DFT results

[r2SCAN] Y₂Au₂Pb (space group P4₂/mnm): average Bader charge of Y = 1.75 e, average Bader charge of Au = -1.49 e, average Bader charge of Pb = -0.52 e
[r2SCAN+rVV10] C₁₀H₁₂N₄O₅S (space group P1): average Bader charge of C = 0.78 e, average Bader charge of H = 0.26 e, average Bader charge of O = -1.20 e, average Bader charge of N = -1.30 e, average Bader charge of S = 0.26 e
[r2SCAN] Mn₂ZrAl (space group Fm-3m): average Bader charge of Mn = -0.53 e, average Bader charge of Zr = 0.94 e, average Bader charge of Al = 0.13 e
[r2SCAN] MnRh₆Ir (space group P4/mmm): average Bader charge of Mn = 0.89 e, average Bader charge of Rh = -0.13 e, average Bader charge of Ir = -0.14 e
[r2SCAN] ordered K₀.₅Li₀.₅BiF₄ (space group P-1): average Bader charge of K = 0.89 e, average Bader charge of Li = 0.93 e, average Bader charge of Bi = 2.27 e, average Bader charge of F = -0.79 e
[r2SCAN] Ba4Ni3C5 (space group C2/m): average Bader charge of Ba = 1.28 e, average Bader charge of Ni = -0.12 e, average Bader charge of C = -0.95 e
[r2SCAN] BaMg₂Ir (space group Cmcm): average Bader charge of Ba = 1.07 e, average Bader charge of Mg = 1.18 e, average Bader charge of Ir = -3.44 e
[r2SCAN] Na₂MnNp₂S₆ (space group C2/m): average Bader charge of Na = 0.87 e, average Bader charge of Mn = 1.29 e, average Bader charge of Np = 2.05 e, average Bader charge of S = -1.19 e
[r2SCAN] Fe5B2As (space group I4/mcm): average Bader charge of Fe = 0.44 e, average Bader charge of B = -0.67 e, average Bader charge of As = -0.85 e
[r2SCAN+U] PbFeMo₂O₈ (space group C2/m): average Bader charge of Pb = 1.55 e, average Bader charge of Fe = 1.60 e, average Bader charge of Mo = 2.75 e, average Bader charge of O = -1.08 e
[r2SCAN] Bi₄V₂O₁₁ (space group P1): average Bader charge of Bi = 1.99 e, average Bader charge of V = 2.22 e, average Bader charge of O = -1.13 e
[r2SCAN+rVV10] Pb2SbAt (space group R-3m): average Bader charge of Pb = 0.60 e, average Bader charge of Sb = -0.72 e, average Bader charge of At = -0.48 e